Calculated properties

orthorhombic YCuSe2 (space group Pnma, #62)
functional: DFT-r2SCAN
cell volume (16 atoms): 375.4 Å³

monoclinic Pb3Zn3SeTe5 (space group Cm, #8)
functional: DFT-PBEsol
cell volume (Z = 2): 740.3 Å³
volume per atom: 30.84 Å³

Sn5S2Se3 (space group R-3m)
functional: DFT (LDA)
cell volume (hexagonal axes): 738.5 Å³
number of formula units Z: 3

monoclinic TaRuTe4 (space group C2/m, #12)
functional: DFT-r2SCAN
cell volume (Z = 4): 664.3 Å³

rutile nickel difluoride (space group P4_2/mnm, #136)
functional: r2SCAN+U
cell volume: 66.84 Å³
number of formula units Z: 2

hexagonal LaAu3 (space group P6_3/mmc, #194)
functional: DFT-PBE
cell volume (8 atoms): 183.7 Å³
volume per atom: 22.96 Å³

tetragonal Ti2Cu3Ga (space group P4/mmm, #123)
functional: DFT-r2SCAN
cell volume (6 atoms): 83.50 Å³

tetragonal Na3LiTe2 (space group P-4m2, #115)
functional: DFT-HSE06
cell volume: 180.9 Å³
number of formula units Z: 1
volume per atom: 30.15 Å³

hexagonal TaMoC2 (space group P-6m2, #187)
functional: DFT-PBEsol
cell volume: 42.83 Å³
number of atoms in the cell: 4
volume per atom: 10.71 Å³

tetragonal CdSiN2 (space group I-42d, #122)
functional: SCAN+rVV10
cell volume (16 atoms): 187.3 Å³

monoclinic K2Cd2OSe2 (space group C2/m, #12)
functional: r2SCAN+rVV10
cell volume (14 atoms): 345.1 Å³

Ti4VCrC4 (space group C2/m)
functional: DFT (LDA)
cell volume (Z = 2): 212.5 Å³
volume per atom: 10.62 Å³

triclinic Sr2CoPdO6 (space group P-1, #2)
functional: r2SCAN+U
cell volume (Z = 1): 119.8 Å³

hexagonal CrTaC2 (space group P-6, #174)
functional: DFT-PBE
cell volume (Z = 3): 127.7 Å³
volume per atom: 10.64 Å³

hexagonal tantalum monophosphide (space group P-6m2, #187)
functional: DFT-r2SCAN
cell volume (Z = 1): 31.61 Å³
volume per atom: 15.81 Å³

monoclinic ScAlTaNbO8 (space group P2, #3)
functional: MACE-MPA-0 (machine-learned potential)
cell volume (12 atoms): 134.8 Å³
volume per atom: 11.23 Å³

trigonal GeSc4Te7 (space group P-3m1, #164)
functional: r2SCAN+rVV10
cell volume (12 atoms): 353.5 Å³

β-tin monotelluride
functional: DFT-r2SCAN
cell volume (Z = 4): 258.3 Å³

monoclinic C18H13BrO2S (space group P2_1, #4)
functional: r2SCAN+rVV10
cell volume: 716.8 Å³
number of atoms in the cell: 70

orthorhombic Al4BPAs4 (space group Imm2, #44)
functional: GFN1-xTB (tight binding)
cell volume: 393.6 Å³
number of atoms in the cell: 20

orthorhombic Mg3SeTe2 (space group Imm2, #44)
functional: MACE-MPA-0 (machine-learned potential)
cell volume (12 atoms): 379.0 Å³

AsI3 (space group R-3)
functional: PBE+D3
remark: it relaxed far from the starting structure
cell volume (hexagonal axes): 868.8 Å³
number of formula units Z: 6
volume per atom: 36.20 Å³

InTe (space group C2/m)
functional: PET-MAD-S 1.6+D3(BJ) (machine-learned potential)
remark: doubtful: it relaxed to a cell whose proportions differ from the given one's by over 8%
cell volume (Z = 4): 259.2 Å³

hexagonal caesium bromide (space group P6_3/mmc, #194)
functional: DFT (LDA)
cell volume: 171.8 Å³
number of atoms in the cell: 4

rhombohedral Co4Cu (space group R-3m, #166)
functional: DFT-r2SCAN
cell volume (hexagonal axes, Z = 3): 163.8 Å³
volume per atom: 10.92 Å³

hexagonal SrNiPdSi (space group P-6m2, #187)
functional: DFT-PBEsol
cell volume (8 atoms): 155.0 Å³
volume per atom: 19.38 Å³

tetragonal La2YO2 (space group I4/mmm, #139)
functional: MACE-MPA-0 (machine-learned potential)
cell volume (Z = 2): 285.0 Å³

antiperovskite Cr3GaN
functional: DFT-PBE
cell volume: 55.83 Å³
number of atoms in the cell: 5

Cu2InGaS4 (space group I-4)
functional: DFT-HSE06
cell volume: 323.6 Å³
number of atoms in the cell: 16

monoclinic Mg4AuBi2Sb3 (space group Pm, #6)
functional: DFT-PBE
cell volume (10 atoms): 309.1 Å³

AlN (space group F-43m)
functional: LAK
cell volume: 83.95 Å³
number of atoms in the cell: 8

rhombohedral PtNi (space group R-3m, #166)
functional: DFT-PBE
cell volume (hexagonal axes): 81.40 Å³
number of atoms in the cell: 6